DFT-PBEsol run on Hf3TaP [Pm-3m] finished: unit cell volume = 105.9 Å³, number of atoms in the cell = 5, volume per atom = 21.17 Å³
MACE-MPA-0 (machine-learned potential) run on BaSr2Ti2SnO9 [P3m1] finished: unit cell volume (15 atoms) = 195.1 Å³